Simulation summary

Within r2SCAN, TlBa2PaO6 (C2/m) is found to have a unit cell volume (20 atoms) of 333.0 Å³ and a volume per atom of 16.65 Å³.
Within PBEsol, tetragonal Li₅Zr₆PtCu₂₄ (#115) is found to have a unit cell volume (Z = 1) of 485.6 Å³.
rhombohedral bismuth triselenide (#166) was studied in optB86b-vdW, where its conventional cell volume (hexagonal axes) equals 434.2 Å³ and its number of atoms in the cell equals 15.
tetragonal Nb₂CrAg (#123) was studied in MACE-MPA-0 (machine-learned potential), where its volume of the conventional unit cell (4 atoms) equals 66.03 Å³.
Within revPBE, monoclinic Mg₂CdGe₃O₆ (#8) is found to have a volume of the conventional unit cell (24 atoms) of 375.9 Å³.
Within vdW-DF-cx, rhombohedral lithium nitrate (LiNO₃) (#167) is found to have a unit cell volume (hexagonal axes) of 289.8 Å³ and a number of atoms in the cell of 30.
orthorhombic In₅PAs₂Sb₂ (#44) was studied in r2SCAN, where its volume of the conventional unit cell equals 608.5 Å³ and its number of formula units Z equals 2.
tetragonal Cs₂VF₄ (#139) was studied in r2SCAN (remark: not the ground state), where its conventional cell volume (14 atoms) equals 267.7 Å³.
Within HSE06+D3, monoclinic WO₂(SO₄) (#14) is found to have a volume of the conventional unit cell of 400.3 Å³, a number of formula units Z of 4 and a volume per atom of 12.51 Å³.
Co2ZrSi6 (P-3m1) was studied in PBEsol, where its volume of the unit cell equals 129.3 Å³ and its number of atoms in the cell equals 9.
Within PBEsol, half-Heusler yttrium palladium bismuthide (#216) is found to have a volume of the conventional unit cell of 291.0 Å³ and a number of atoms in the cell of 12.
Within HSE06, rhombohedral RuNiSn₄ (#166) is found to have a cell volume (hexagonal axes, 18 atoms) of 366.8 Å³.
Within r2SCAN, CuAlTe2 (I-42d) is found to have a unit cell volume (16 atoms) of 438.2 Å³ and a volume per atom of 27.39 Å³.
Heusler Ni₂VSn was studied in PBE+D3, where its volume of the conventional unit cell equals 213.1 Å³, its number of atoms in the cell equals 16 and its volume per atom equals 13.32 Å³.
monoclinic NaCa₂Fe₂N₃ (#9) was studied in r2SCAN, where its volume of the unit cell (Z = 4) equals 471.4 Å³ and its volume per atom equals 14.73 Å³.
Within PBEsol, cubic Ni₇Cd (#225) is found to have a cell volume (32 atoms) of 364.4 Å³.